Computed values

With r2SCAN, we obtain for Ra3RhO6 (C2/m) a cell volume (20 atoms) of 355.8 Å³.